DFT results

At the CHGNet 0.3.0 (machine-learned potential) level, zinc-blende CdSe (space group F-43m) shows a volume of the unit cell (8 atoms) of 239.0 Å³ and a volume per atom of 29.88 Å³.
According to r2SCAN, Nd3NiGa10 (space group Pmmm) has a volume of the unit cell (14 atoms) of 273.8 Å³.